titanium aluminium carbide 312 MAX phase by PET-MAD-S 1.6 (machine-learned potential) -> cell volume (Z = 2) 153.2 Å³
MgCeNi2P2 [P-3m1] by PET-OMat-S (machine-learned potential) -> unit-cell volume (Z = 1) 93.78 Å³
LaPdGeP [P4/nmm] by rev-vdW-DF2 -> unit cell volume (8 atoms) 169.8 Å³
Ir3Zn [Imm2] by GGA-PBEsol -> conventional cell volume 111.0 Å³, number of formula units Z 2
Rb₄I₃Br [#166] by r²SCAN+rVV10 -> volume of the conventional unit cell (hexagonal axes, 24 atoms) 956.9 Å³
WCu₃As₂ [#115] by MS-B86bl -> unit cell volume (Z = 1) 87.04 Å³, volume per atom 14.51 Å³
Co₄MgP₂ [#136] by r²SCAN -> cell volume 164.2 Å³, number of atoms in the cell 14, volume per atom 11.73 Å³
BiSbTe₃ [#10] by LDA -> volume of the conventional unit cell (10 atoms) 328.2 Å³, volume per atom 32.82 Å³
Cd₂VO₇P [#8] by r²SCAN+U -> cell volume V (22 atoms) 291.7 Å³
BiBa₂ [#139] by GGA-PBEsol -> unit cell volume (12 atoms) 515.3 Å³
Rh₆La₃Sb₂ [#229] by r²SCAN -> conventional cell volume 889.7 Å³, number of atoms in the cell 44, volume per atom 20.22 Å³
1T-palladium disulfide by r²SCAN+rVV10 -> unit cell volume 52.63 Å³, number of atoms in the cell 3, volume per atom 17.54 Å³
MgAu2SiS4 [Pmn21] by PET-MAD-S 1.6+D3(BJ) (machine-learned potential) -> conventional cell volume (Z = 2) 335.5 Å³, volume per atom 20.97 Å³
rock-salt boron nitride by GGA-PBEsol -> volume of the unit cell (8 atoms) 42.29 Å³
CaY2RhO6 [P21/c] by r²SCAN -> volume of the unit cell 250.6 Å³, number of atoms in the cell 20
Sn₂Zn₂Cu₄SeS₇ [#6] by GGA-PBEsol -> conventional cell volume 316.5 Å³, number of formula units Z 1
SbB₂P₃ [#63] by LDA -> unit cell volume 444.3 Å³, number of atoms in the cell 24
magnesium metasilicate orthopyroxene by PET-OMat-S (machine-learned potential) -> unit cell volume 867.1 Å³, number of formula units Z 16
La5As4Se [C2/m] by r²SCAN+rVV10 -> unit cell volume 583.2 Å³, number of atoms in the cell 20
Zn₃Au₂Ba [#191] by r²SCAN -> unit cell volume (Z = 1) 125.2 Å³
Sc2SiAs [Cmcm] by r²SCAN -> cell volume (Z = 4) 311.0 Å³, volume per atom 19.44 Å³
Y2CoNiSe6 [R-3] by GGA-PBEsol -> unit cell volume (hexagonal axes, 30 atoms) 569.7 Å³
TiBeRb₂O₄ [#216] by r²SCAN -> unit-cell volume (32 atoms) 497.9 Å³
Li4AuInSn2 [R-3m] by PET-MAD-S 1.6 (machine-learned potential) -> cell volume V (hexagonal axes, 24 atoms) 430.9 Å³